formula & symmetry & theory & result & lab value \\
\hline
Mn6C2O & P42/mnm & GGA-PBEsol & volume 10 Å³ per atom & - \\
Cr$_2$O$_{12}$S$_3$ & R-3 & r2SCAN+U & formation energy -1.8 eV per atom & formation enthalpy -3025 kJ/mol, or -1.8442 eV/atom (298 K) \\